Density: calculated and measured

As4O6 (Fd-3m)
- calculated, hybrid DFT (HSE06): 3.29 g/cm³
- expt.: 3.86 g/cm³ (arsenolite, 298 K)
- expt.: 3.87 g/cm³ (arsenolite, 298 K, X-ray density)
- expt.: 3.865 g/cm³ (cubic)
- expt.: 3.89 g/cm³ (arsenolite, molecular As4O6 form)

Zr5Si4 (P41212)
- calculated, DFT (r2SCAN): 5.67 g/cm³
- calculated, DFT (PBEsol): 5.81 g/cm³
- expt.: 5.682 g/cm³ (X-ray)

Nd(OH)3 (P63/m)
- calculated, DFT (r2SCAN): 4.84 g/cm³
- calculated, r²SCAN+rVV10: 4.92 g/cm³
- expt.: 4920 kg/m³, or 4.92 g/cm³ (hexagonal)
- expt.: 4.95 g/cm³
- expt.: 4.88 g/cm³

Ti7Cl16 (Pnnm)
- calculated, r²SCAN+rVV10: 3.13 g/cm³
- expt.: 2.96 g/cm³ (orthorhombic, single crystal)

Pb2CrO5 (C2/m)
- calculated, DFT (PBE): 6.58 g/cm³
- calculated, DFT (r2SCAN): 6.98 g/cm³
- calculated, hybrid DFT (HSE06): 6.77 g/cm³
- expt.: 7.01 g/cm³ (phoenicochroite)
- expt.: 7.073 g/cm³ (phoenicochroite, from unit cell, X-ray)

BaZnBi2 (I4/mmm)
- calculated, r²SCAN+rVV10: 8.15 g/cm³
- calculated, DFT (PBEsol): 8.39 g/cm³
- calculated, DFT (r2SCAN): 7.95 g/cm³
- expt.: 7.98 g/cm³ (SrZnBi2 type, single crystal, X-ray density, X-ray diffraction)

C15 PuNi2 (Fd-3m)
- calculated, DFT (PBEsol): 14.08 g/cm³
- expt.: 13.1 g/cm³ (Cu2Mg type, X-ray)

Pr3Ga5O12 (Ia-3d)
- calculated, DFT (r2SCAN): 6.4 g/cm³
- calculated, DFT (PBEsol): 6.45 g/cm³
- expt.: 6.4 g/cm³ (garnet)

full-Heusler Ni2TiSn
- calculated, DFT (r2SCAN): 8.45 g/cm³
- calculated, DFT (PBE): 8.21 g/cm³
- calculated, DFT (PBEsol): 8.561 g/cm³
- expt.: 8.35 g/cm³ (AlCu2Mn type, powder, X-ray density)

chiolite Na5Al3F14
- calculated, DFT (r2SCAN): 3.06 g/cm³
- calculated, r²SCAN+rVV10: 3.12 g/cm³
- expt.: 3 g/cm³ (chiolite, 298 K)
- expt.: 2.998 g/cm³ (chiolite)

GSGG (Gd3Sc2Ga3O12)
- calculated, DFT (r2SCAN): 6.43 g/cm³
- expt.: 6.5 g/cm³ (garnet, single crystal, undoped)
- expt.: 6.44 g/cm³ (garnet)
- expt.: 6.46 g/cm³ (garnet, single crystal)

pyrite-type CoSe2
- calculated, DFT (PBEsol): 7.648 g/cm³
- calculated, r²SCAN+rVV10: 7.18 g/cm³
- calculated, DFT (PBE): 7.19 g/cm³
- expt.: 7.1618 g/cm³ (300 K)
- expt.: 7.162 g/cm³ (trogtalite, 298 K, X-ray cell volume)
- expt.: 7.12 g/cm³ (trogtalite, calculated from X-ray cell)

CrGeTe3 (R-3)
- calculated, DFT (PBE): 5.37 g/cm³
- calculated, DFT (r2SCAN): 5.65 g/cm³
- calculated, r²SCAN+D3(BJ): 5.993 g/cm³
- expt.: 6.091 g/cm³ (trigonal, 293 K, calculated from X-ray cell)

Ca4GdO(BO3)3 (Cm)
- calculated, DFT (PBE): 3.67 g/cm³
- calculated, DFT (r2SCAN): 3.76 g/cm³
- calculated, hybrid DFT (HSE06): 3.74 g/cm³
- expt.: 3.736 g/cm³ (single crystal, calculated from X-ray cell)

PuSn3 (Pm-3m)
- calculated, DFT (r2SCAN): 9.77 g/cm³
- expt.: 9.96 g/cm³ (AuCu3 type, from X-ray cell)

EuIn2P2 (P63/mmc)
- calculated, r²SCAN+rVV10: 5.84 g/cm³
- expt.: 5.799 g/cm³ (hexagonal, single crystal, 90 K, X-ray density from lattice parameters)